First-principles data

Within r²SCAN, AgBC4P4 (P-43m, No. 215) is found to have a unit cell volume (10 atoms) of 272.6 Å³ and a volume per atom of 27.26 Å³.

NiYGe (P63/mmc, No. 194) was studied in PET-OMat-S (machine-learned potential), where its volume of the unit cell (Z = 2) equals 109.8 Å³.

V2YKO7 (P4/mmm, No. 123) was studied in PBE+U, where its cell volume V equals 144.7 Å³ and its number of atoms in the cell equals 11.

Within r²SCAN, Er3Cu4Ge4 (Immm) is found to have a cell volume (22 atoms) of 374.4 Å³.